Calculations on N substituting for O in W2O3(PO4)2 (space group Pnma, #62) (Wyck. 4c, x/a = 0.49, y/b = 0.25, z/c = 0.11) with r2SCAN with HSE06 band edges (remark: further charges may be stable) yield a zero phonon line (hole capture at charge -1) of 2.08 eV.

Calculations on K substituting for Ba in benitoite-type BaSi4O9 with r2SCAN with HSE06 band edges (remark: further charges may be stable) yield a zero phonon line (electron capture at charge 0) of 4.90 eV, a relaxation energy (electron capture at charge 0) of 1.34 eV, a mean phonon energy (electron capture at charge 0) of 90 meV, a lower bound on the Huang Rhys factor (electron capture at charge 0) of 14.8, a classical barrier to nonradiative capture (electron capture at charge 0) of 2.38 eV and an emission peak if radiative (electron capture at charge 0) of 3.57 eV.

Calculations on N substituting for O in sillimanite (Al2SiO5) (on the 8d position, fractional coordinates 0.22, 0.01, 0.87) with r2SCAN with HSE06 band edges (remark: further charges may be stable) yield a zero phonon line (electron capture at charge 0) of 3.99 eV, a relaxation energy (electron capture at charge 0) of 1.38 eV, a mean phonon energy (electron capture at charge 0) of 89 meV, a lower bound on the Huang Rhys factor (electron capture at charge 0) of 15.6, a classical barrier to nonradiative capture (electron capture at charge 0) of 1.23 eV and an emission peak if radiative (electron capture at charge 0) of 2.61 eV.

With r2SCAN with HSE06 band edges, we obtain for N on O's site in Ba4AgAuO6 (space group Cmcm) (site 8e at 0.15 0 0) a zero phonon line (electron capture at charge 0) of 1.59 eV, a relaxation energy (electron capture at charge 0) of 0.64 eV, a mean phonon energy (electron capture at charge 0) of 44 meV and an emission peak if radiative (electron capture at charge 0) of 0.96 eV.